First-principles data

1. Ni5 Zr1 (space group F-43m, #216): MACE-MPA-0 (machine-learned potential) unit cell volume 303.5 Å³, number of formula units Z 4
2. S1 Sc2 Se1 (space group R3m, #160): DFT-PBEsol unit-cell volume (hexagonal axes) 219.8 Å³, number of formula units Z 3
3. BaMgAu2V2O8 (space group P-3): SCAN+rVV10 unit cell volume 189.0 Å³, number of atoms in the cell 14
4. CdI2-type VTe₂: rVV10 conventional cell volume (3 atoms) 79.72 Å³
5. Hf1 N2 O8 Sr1 (space group P-3, #147): DFT-HSE06 volume of the unit cell (12 atoms) 139.2 Å³, volume per atom 11.60 Å³
6. Mn3 Ta1 V2 (space group P4/mmm, #123): DFT-r2SCAN conventional cell volume (Z = 1) 83.70 Å³
7. Bi1 Cd1 I2 (space group R-3m, #166): rev-vdW-DF2 cell volume V (hexagonal axes) 883.7 Å³, number of formula units Z 6
8. Hf1 N1 O3 Ta1 (space group Cm, #8): DFT-r2SCAN unit cell volume (12 atoms) 147.6 Å³
9. Sc2RuPd (space group P4/mmm): PET-OMat-S (machine-learned potential) volume of the conventional unit cell (Z = 1) 69.37 Å³
10. Pd1 Rh1 (space group P4/mmm, #123): DFT-PBEsol conventional cell volume (Z = 1) 28.01 Å³, volume per atom 14.01 Å³
11. Ca1 Ge1 Mg1 (space group Pnma, #62): DFT-r2SCAN volume of the unit cell 277.3 Å³, number of formula units Z 4
12. Li2TeO4 (space group P21/c): r2SCAN+rVV10 volume of the unit cell (Z = 2) 144.2 Å³
13. C2 Ge2 Pb3 Sn1 (space group Pmm2, #25): MACE-MPA-0 (machine-learned potential) unit-cell volume (Z = 1) 194.0 Å³
14. GeSi2N4 (space group Pm): PET-MAD-S 1.6 (machine-learned potential) volume of the unit cell 154.2 Å³, number of atoms in the cell 14, volume per atom 11.01 Å³
15. InGaAl2N3P (space group Pm): OFR2 volume of the conventional unit cell 110.8 Å³, number of atoms in the cell 8, volume per atom 13.85 Å³
16. AuBr (space group P42/ncm): PBE+D3(BJ) unit-cell volume 218.4 Å³, number of atoms in the cell 8
17. Cd1 Na2 O2 (space group Pna2₁, #33): DFT-r2SCAN unit cell volume (20 atoms) 283.8 Å³
18. Bi1 Ga1 Ge1 Se4 (space group I-4m2, #119): PET-MAD-S 1.6 (machine-learned potential) unit cell volume 346.1 Å³, number of formula units Z 2
19. Ir1 Ti1 V2 (space group F-43m, #216): DFT-r2SCAN unit cell volume 222.3 Å³, number of atoms in the cell 16
20. Cu1 P2 Se1 (space group Pbca, #61): r2SCAN+rVV10 unit cell volume (Z = 8) 604.5 Å³
21. MnS3 (space group C2/m): DFT-PBE cell volume 276.6 Å³, number of formula units Z 4
22. Mn7Ni5Al4 (space group P-43m): DFT-r2SCAN volume of the unit cell 202.9 Å³, number of atoms in the cell 16, volume per atom 12.68 Å³
23. Ag1 Ca2 Ir1 N1 (space group P4/mmm, #123): DFT-PBEsol unit-cell volume 93.63 Å³, number of atoms in the cell 5
24. pyrite-type SnO₂ (space group Pa-3, #205): DFT-PBEsol cell volume (12 atoms) 134.0 Å³, volume per atom 11.17 Å³